orthorhombic FeScSi in Pnma, orthorhombic | DFT-r2SCAN | vibrational entropy (50 K) 3.0 J/(mol K) | vibrational entropy (100 K) 16.8 J/(mol K) | vibrational entropy (200 K) 48.9 J/(mol K) | vibrational entropy (298 K) 73.8 J/(mol K) | vibrational entropy (600 K) 123.0 J/(mol K) | vibrational entropy (1000 K) 160.5 J/(mol K)
TbCrTeO6 in P-31c | r²SCAN+U | vibrational entropy (50 K) 9.9 J/(mol K) | vibrational entropy (100 K) 36.9 J/(mol K) | vibrational entropy (200 K) 99.0 J/(mol K) | vibrational entropy (298 K) 156.6 J/(mol K) | vibrational entropy (600 K) 288.0 J/(mol K) | vibrational entropy (1000 K) 396.0 J/(mol K)
monoclinic ordered BaTe0.5Se2.5 in Cm, monoclinic | r²SCAN+rVV10 | vibrational entropy (50 K) 35.2 J/(mol K) | vibrational entropy (100 K) 82.4 J/(mol K) | vibrational entropy (200 K) 144.0 J/(mol K) | vibrational entropy (298 K) 182.4 J/(mol K) | vibrational entropy (600 K) 250.8 J/(mol K) | vibrational entropy (1000 K) 301.6 J/(mol K)
orthorhombic CuSeO3·2H2O in P2_12_12_1, orthorhombic | DFT-r2SCAN | vibrational entropy (50 K) 14 J/(mol K) | vibrational entropy (100 K) 48 J/(mol K) | vibrational entropy (200 K) 114 J/(mol K) | vibrational entropy (298 K) 172 J/(mol K) | vibrational entropy (600 K) 300 J/(mol K) | vibrational entropy (1000 K) 412 J/(mol K)
tetragonal AgLaOTe in P4/nmm, tetragonal | DFT-r2SCAN | vibrational entropy (50 K) 26.4 J/(mol K) | vibrational entropy (100 K) 64.8 J/(mol K) | vibrational entropy (200 K) 118.8 J/(mol K) | vibrational entropy (298 K) 154.8 J/(mol K) | vibrational entropy (600 K) 222.0 J/(mol K) | vibrational entropy (1000 K) 272.4 J/(mol K)
trigonal GaGeSb in P-3m1, trigonal | r²SCAN+rVV10 | vibrational entropy (50 K) 16.8 J/(mol K) | vibrational entropy (100 K) 42.0 J/(mol K) | vibrational entropy (200 K) 82.8 J/(mol K) | vibrational entropy (298 K) 110.1 J/(mol K) | vibrational entropy (600 K) 160.8 J/(mol K) | vibrational entropy (1000 K) 198.6 J/(mol K)
Na2CdTeS in P3m1 | r²SCAN+rVV10 | vibrational entropy (50 K) 28.5 J/(mol K) | vibrational entropy (100 K) 76.5 J/(mol K) | vibrational entropy (200 K) 147.5 J/(mol K) | vibrational entropy (298 K) 194.0 J/(mol K) | vibrational entropy (600 K) 279.0 J/(mol K) | vibrational entropy (1000 K) 342.5 J/(mol K)
rhombohedral Mn4O8Zn in R-3m, rhombohedral | r²SCAN+U | vibrational entropy (50 K) 13 J/(mol K) | vibrational entropy (100 K) 46 J/(mol K) | vibrational entropy (200 K) 133 J/(mol K) | vibrational entropy (298 K) 217 J/(mol K) | vibrational entropy (600 K) 408 J/(mol K) | vibrational entropy (1000 K) 566 J/(mol K)